When CsKOsBr$_{6}$ (C2, No. 5) is calculated with r²SCAN+rVV10, the E$_{f}$ is -0.97 eV/atom.